First-principles data

D019 Fe3Ge in P63/mmc | r2SCAN | magnetisation μ_0M computed with the r²SCAN functional 1.82 T | magnetocrystalline anisotropy field from self-consistent r2SCAN calculations -1.5 T | upper bound on (BH)_max from self-consistent r2SCAN 0 kJ/m³ | κ (magnetic hardness, r2SCAN, self-consistent) 0.00